Calculated properties

Within DFT (r2SCAN), tetragonal CuPd3Zn4 (P4/mmm, #123) is found to have a shear modulus of 43.8 GPa, a Young's modulus of 120 GPa, a Poisson ratio of 0.37, a density of 9.86 g/cm³, a hydrostatic bulk modulus of 153 GPa and a universal anisotropy index of 5.3.